formula	symmetry	case	theory	remark	result
CaUNbO6	P-31c	-	r2SCAN+U	-	distance to the next valence band of its spin 0.00 eV; distance to the valence top of the other spin 1.26 eV
rhombohedral Cd3Pb2S3Te2	R3m, no. 160	-	HSE	-	calculated smallest direct gap 0.653 eV; hole mass (harmonic mean over directions) 0.342 m_e
monoclinic BeZnTe2	Cm, no. 8	T = 300 K	r2SCAN+rVV10	-	lattice thermal conductivity within one 100 nm grain (a) 5.2 W/(m K); lattice thermal conductivity within one 100 nm grain (b) 8.3 W/(m K); lattice thermal conductivity within one 100 nm grain (c) 6.3 W/(m K)
trigonal Pd2TiO6	P-31m, no. 162	-	r²SCAN	-	electron effective mass 0.67 m_e
Ca3N2	P-3m1	-1.2% biaxial strain in the (10-10) plane	SOGGA	-	energy relative to the unstrained cell 0.787 meV/atom; mean in-plane stress, positive in tension -0.551 GPa
rhombohedral MnTeF2	R-3m, no. 166	-	r2SCAN+U+rVV10	-	log moment slope with log volume 0.00; hydrostatic bulk modulus 18.5 GPa
trigonal MoZr4HfN6	P3m1, no. 156	-	r2SCAN-L	-	volume 12 Å³/atom
tetragonal Ir4Fe5	I4/mmm, no. 139	+1.2% shear deformation between [110] and [001]	GGA-PBEsol	not the ground state	density of states within about 0.2 eV of the Fermi level 1.345 states/eV per atom; spin polarisation near the Fermi level 5.37 %; largest spin moment on one atom 1.956 μB; energy relative to the unstrained cell 1.123 meV/atom; shear stress 2.441 GPa
Sc4AuZnGa2	R-3m	Cd substituting for Zn, 1 in 4	PET-OMat-S (machine-learned potential)	-	substitution energy 0.3 eV
FeCo	Fd-3m	at 600 K	r²SCAN	metallic, and in good metals electrons carry most of the heat; by PBEsol, their part is 270 W/(m K) at 300 K; the lattice part leaves out scattering by electrons, so may be too high	lattice thermal conductivity 29 W/(m K); isotopically pure lattice thermal conductivity 29 W/(m K); lattice thermal conductivity in 100 nm grains 23 W/(m K); lattice thermal diffusivity 8.1 mm²/s; isochoric heat capacity 3.56 MJ/(m³ K); heat capacity weighted anharmonic linewidth percent of frequency 0.63
monoclinic Ag2CuLa8	C2/m, no. 12	-	r²SCAN	-	mean Bader charge (La) 0.64 e; mean Bader charge (Cu) -1.68 e; mean Bader charge (Ag) -1.74 e
monoclinic GaInAg2Se2Te2	C2, no. 5	-	GGA-PBEsol	-	lowest optical phonon at the zone centre (negative if imaginary) 24.46 cm⁻¹
monoclinic C12H8Eu2N4O14	C2/c, no. 15	151Eu Mössbauer spectrum	r2SCAN+rVV10	-	isomer shift against EuF3 (Eu) 1.2 mm/s
hexagonal Zn6Pt3Ba2	P-62m, no. 189	-	r²SCAN	-	colour CIELAB (L*) 81; colour CIELAB (a*) 3; colour CIELAB (b*) 4; colour CIELAB (C*) 5
triclinic C38H22Br2N2O6Zn	P-1, no. 2	-	r2SCAN+rVV10	-	distance to the next valence band 0.08 eV
Mo2Ag2Cu	I4mm	+1.6% uniaxial strain along [001]	mBEEF	-	density of states within about 0.2 eV of the Fermi level 0.680 states/eV per atom